With PET-OMat-S (machine-learned potential), we obtain for InSn (space group P63/mmc) (remark: doubtful: it relaxed to a cell whose proportions differ from the given one's by over 8%) a cell volume V of 119.0 Å³ and a number of formula units Z of 2.

Calculations on Co2Al3 (space group I4/mmm, #139) with DFT (LDA) yield a cell volume of 116.7 Å³, a number of atoms in the cell of 10 and a volume per atom of 11.67 Å³.

Calculations on 2H-niobium diselenide with optB86b-vdW yield a unit cell volume of 132.7 Å³ and a number of atoms in the cell of 6.

With r2SCAN+rVV10, we obtain for GeBPO5 (space group C2/c) a unit cell volume of 750.7 Å³, a number of formula units Z of 8 and a volume per atom of 11.73 Å³.

With DFT-r2SCAN, we obtain for NiCuAl2Si2 (space group R3m) a volume of the unit cell (hexagonal axes) of 254.0 Å³ and a number of formula units Z of 3.

With PET-OMat-S (machine-learned potential), we obtain for ScC2 (space group C2/m) a cell volume (12 atoms) of 138.2 Å³.

Calculations on K2NiF4-type strontium orthostannate (space group I4/mmm, #139) with DFT-PBEsol yield a unit cell volume (14 atoms) of 207.3 Å³.

With DFT-r2SCAN, we obtain for Mg2Pt3Zn (space group Cmmm, #65) a volume of the unit cell (24 atoms) of 359.5 Å³.

Calculations on RaSnCl6 (space group R-3, #148) with DFT-r2SCAN yield a cell volume V (hexagonal axes) of 657.5 Å³ and a number of formula units Z of 3.

Calculations on barium platinate (BaPtO3) (space group P6_322, #182) with DFT-r2SCAN yield a unit cell volume (10 atoms) of 173.4 Å³.

Calculations on A15 Mo3Ga (space group Pm-3n) with DFT-r2SCAN yield a volume of the conventional unit cell of 120.5 Å³ and a number of formula units Z of 2.

With DFT-r2SCAN, we obtain for BaIrTe3 (space group P2_1/c, #14) a unit cell volume of 673.4 Å³ and a number of formula units Z of 4.

Calculations on InMo3Te3 (space group P6_3/m, #176) with DFT-r2SCAN yield a cell volume V of 367.2 Å³ and a number of formula units Z of 2.

With DFT-PBEsol, we obtain for BaPdBi2O6 (space group R3) a unit cell volume (hexagonal axes) of 482.7 Å³ and a number of atoms in the cell of 30.

With DFT-HSE06, we obtain for Ba2HgS5 (space group Pnma, #62) a volume of the conventional unit cell of 902.7 Å³ and a number of atoms in the cell of 32.

With rev-vdW-DF2, we obtain for Zr2IClBr4 (space group Cm, #8) (remark: doubtful: it relaxed to a cell whose proportions differ from the given one's by over 8%) a unit-cell volume of 501.8 Å³ and a number of formula units Z of 2.

With DFT-PBE, we obtain for SiGeN2O (space group Cc, #9) a conventional cell volume of 263.6 Å³ and a number of atoms in the cell of 20.

Calculations on raspite (lead(II) tungstate) with DFT-PBE yield a unit-cell volume (Z = 4) of 379.7 Å³ and a volume per atom of 15.82 Å³.

With DFT-PBEsol, we obtain for Mn3Fe5 (space group Cmm2, #35) a unit cell volume of 171.4 Å³ and a number of atoms in the cell of 16.

With PET-OMat-S (machine-learned potential), we obtain for CuZr2Sb3 (space group P-4m2, #115) a unit cell volume of 133.3 Å³, a number of atoms in the cell of 6 and a volume per atom of 22.22 Å³.

With r2SCAN+rVV10, we obtain for Rb2AgIrBr6 (space group Fm-3m, #225) a cell volume (40 atoms) of 1168 Å³ and a volume per atom of 29.21 Å³.

Calculations on Ba3P4 (space group Fdd2, #43) with DFT-PBE yield a volume of the conventional unit cell of 1705 Å³, a number of atoms in the cell of 56 and a volume per atom of 30.45 Å³.

With DFT-r2SCAN, we obtain for Cs3PtF (space group R-3c) a cell volume (hexagonal axes, Z = 6) of 1072 Å³.

Calculations on RbKSrCr2O8 (space group R3m, #160) with PET-OMAD-S (machine-learned potential) yield a conventional cell volume (hexagonal axes, Z = 3) of 595.2 Å³ and a volume per atom of 15.26 Å³.